Computed values

According to r²SCAN with spin–orbit coupling, tetragonal Cu4 Ga2 Mg1 Mn1 (P4/mmm, #123) has a spin part of the magnetisation of 0.44 T.
At the r²SCAN+rVV10 level, triclinic C<sub>4</sub>H<sub>12</sub>FeN<sub>10</sub>S<sub>4</sub> (P-1, #2) shows an energy separation ΔE to the next valence band of 0.06 eV.
At the r²SCAN with HSE06 band edges level, interstitial O in scheelite-type calcium selenate shows an emission FWHM at room temperature for hole capture in charge state -2 of 0.71 eV.
At the DFT-r2SCAN level, tetragonal Co1 Ga4 Pt3 Y2 (P-4m2, #115) shows a zz component of the Y electric-field-gradient tensor in its principal axis system of 3.64 ×10²¹ V/m² and a quadrupole asymmetry parameter for yttrium of 0.15.
At the DFT-r2SCAN level, orthorhombic Hf1 Si3 Zr5 (Amm2, #38) shows a density of states within about 0.4 eV of the Fermi energy of 0.649 states/eV per atom, a Hill-averaged shear modulus G<sub>H</sub> of 80.35 GPa, an isotropic Young's modulus in the Voigt–Reuss–Hill (VRH) scheme of 200.7 GPa, a ΔH<sub>mix</sub> relative to Hf<sub>2</sub>Si (P-62m) and Zr<sub>2</sub>Si (P-62m) of -13.50 meV atom⁻¹, a VRH Poisson's ratio of 0.249 and a longitudinal acoustic velocity (polycrystalline average) of 5.968 km/s.
According to DFT-r2SCAN, monoclinic P1 Rh1 Sb1 (P2<sub>1</sub>/c, #14) has a number of 4d electrons per rhodium atom in filled states of 8.3, a VBM-referenced center of mass of the occupied Rh 4d partial DOS of -3.35 eV, a number of 5s electrons per antimony atom in filled states of 1.6, a VBM-referenced center of mass of the occupied Sb 5s partial DOS of -9.34 eV, a number of 5p electrons per antimony atom in filled states of 3.1 and a VBM-referenced center of mass of the occupied Sb 5p partial DOS of -3.35 eV.
According to DFT-r2SCAN, monoclinic Mg1 O4 Ru1 (010) (P2/c, #13) (terminated by 4 O, with 2 Ru beneath, from the bulk band edges) has a surface EA of 6.2 eV.
At the r²SCAN+rVV10 level, corundum-structured Al<sub>2</sub>O<sub>3</sub>(01−12) with a Rh(111) overlayer (remark: this method failed a lab check: a work of adhesion's change between two substrates) shows an interface separation energy of 1.53 J m⁻², a min(W<sub>sep</sub>, 2γ_metal) of 1.53 J m⁻² and a wetting angle θ of 115 deg.
According to DFT-r2SCAN, orthorhombic ordered TiGa<sub>0.5</sub>Al<sub>1.5</sub> (Cmmm, #65) has a product of resistivity and electron mean free path along the least favourable axis of 25.3 ×10⁻¹⁶ Ω m².
At the DFT-r2SCAN level, trigonal Ga1 Sn1 Y1 (P3m1, #156) shows a formation energy from the elements of -0.6 eV/atom.
At the r²SCAN+rVV10 with HSE06 band edges level, P on S's site in ZrS3 (Cmcm) (site 8g at 0.2 0.91 0.25) shows an E<sub>ZPL</sub> (hole capture, initial charge -1) of 1.18 eV, a reorganization energy for hole capture by the q = -1 defect of 0.23 eV, an average phonon energy for hole capture in charge state -1 of 33 meV, a Huang–Rhys factor S (lower bound, hole capture, q = -1) of 7.0, a classical nonradiative hole-trapping barrier (defect charge -1 before capture) of 0.99 eV and a luminescence band maximum for radiative capture of a hole by the defect with charge -1 of 0.95 eV.
At the r²SCAN+rVV10 level, monoclinic Bi4 In1 (C2/m, #12) shows a lightness in the CIE L*a*b* color space of 91, a CIELAB a* of 0.00, a b* of 1 and a CIELAB chroma of 1.